DFT results

We ran r2SCAN on CaCu4Al8 (I4/mmm) and found that its interband part of Im ε(ω) at a photon energy of 0.5 eV is 85, its interband part of Im ε(ω) at a photon energy of 0.75 eV is 60, its interband part of Im ε(ω) at a photon energy of 1 eV is 48, its interband part of Im ε(ω) at a photon energy of 1.25 eV is 43, its interband part of Im ε(ω) at a photon energy of 1.5 eV is 43 and its interband part of Im ε(ω) at a photon energy of 2 eV is 38.